## BiKS2 (R3m)
optB88-vdW results
unit cell volume (hexagonal axes): 335.7 Å³
number of formula units Z: 3

## cubic perovskite TiBaO3
DFT-PBEsol results
unit cell volume (5 atoms): 62.67 Å³

## Rb2TiBr6 (I4/m)
DFT (LDA) results
unit cell volume (18 atoms): 519.5 Å³

## AlGa3N4 (P3m1)
PET-OMAD-S (machine-learned potential) results
volume of the conventional unit cell: 89.25 Å³
number of formula units Z: 1

## Co2GeSi (Pmn21)
DFT-PBE results
unit cell volume: 99.31 Å³
number of formula units Z: 2

## PbAs2CSe5 (P3m1)
DFT (LDA) results
cell volume (Z = 1): 184.5 Å³

## Nb5HfC4 (C2/m)
DFT-r2SCAN results
unit cell volume (Z = 2): 267.3 Å³

## Rb2PdI6O18 (R-3)
DFT-r2SCAN results
conventional cell volume (hexagonal axes, 81 atoms): 1299 Å³

## TlRhRuTi (F-43m)
DFT-HSE06 results
cell volume: 250.1 Å³
number of formula units Z: 4

## PtLa (Pnma)
DFT-PBE results
volume of the conventional unit cell: 204.2 Å³
number of formula units Z: 4
volume per atom: 25.52 Å³

## Cd2Hg4S3Te3 (P3m1)
DFT-PBEsol results
volume of the unit cell (Z = 1): 355.4 Å³

## Mg2SrBaSiGe (Imm2)
DFT-HSE06 results
cell volume: 657.7 Å³
number of atoms in the cell: 24
volume per atom: 27.40 Å³

## Nb3Hf3Sb2 (R32)
r2SCAN+rVV10 results
conventional cell volume (hexagonal axes): 471.1 Å³
number of formula units Z: 3

## CuScTe2 (C2/m)
r2SCAN+rVV10 results
unit cell volume (Z = 4): 400.0 Å³
volume per atom: 25.00 Å³

## Rh6MgSiAs3 (P-6m2)
DFT-r2SCAN results
unit cell volume (Z = 1): 163.1 Å³
volume per atom: 14.83 Å³

## Nb2BaNaO6 (P4/mmm)
MS0 results
unit-cell volume (10 atoms): 130.6 Å³

## La12OCl34 (Pm)
DFT-r2SCAN results
unit-cell volume: 1280 Å³
number of formula units Z: 1
volume per atom: 27.24 Å³

## ZnPtCe (Pnma)
r2SCAN+rVV10 results
unit cell volume (Z = 4): 242.3 Å³

## L12 AlCu3
DFT-r2SCAN results
cell volume V: 48.28 Å³
number of formula units Z: 1

## Os2SrB2 (Fddd)
DFT-r2SCAN results
unit cell volume (40 atoms): 616.4 Å³

## SbScSeTe2 (R3m)
DFT (LDA) results
cell volume V (hexagonal axes, Z = 3): 411.0 Å³

## ZrSn2Se5Te (Cm)
rVV10 results
cell volume (Z = 2): 502.2 Å³

## Nb8Co3Cu (C222)
DFT-r2SCAN results
volume of the conventional unit cell: 373.1 Å³
number of atoms in the cell: 24
volume per atom: 15.54 Å³

## CrNdO4 (I4_1/amd)
MACE-MPA-0 (machine-learned potential) results
unit cell volume: 357.7 Å³
number of atoms in the cell: 24

## Sr4N2FBr (C2/m)
SevenNet-0+D3(BJ) (machine-learned potential) results
unit cell volume: 342.5 Å³
number of formula units Z: 2
volume per atom: 21.40 Å³

## TiIrRhGa (F-43m)
MACE-MPA-0 (machine-learned potential) results
unit cell volume: 229.7 Å³
number of atoms in the cell: 16

## CdCsAs (P4/nmm)
HSEsol results
unit cell volume (6 atoms): 184.0 Å³
volume per atom: 30.66 Å³

## ZnBa2TeO6 (Fm-3m)
r2SCAN+rVV10 results
unit cell volume (40 atoms): 534.4 Å³
volume per atom: 13.36 Å³

## ScZnN (Amm2)
DFT-r2SCAN results
unit cell volume: 1170 Å³
number of formula units Z: 30

## Pb4TeSSe2 (I4/mmm)
DFT-PBEsol results
cell volume: 466.0 Å³
number of formula units Z: 2

## ZrTi3O8 (C222)
GFN1-xTB (tight binding) results
unit cell volume (24 atoms): 259.9 Å³

## LiNi8 (I4/mmm)
DFT-r2SCAN results
conventional cell volume: 189.9 Å³
number of formula units Z: 2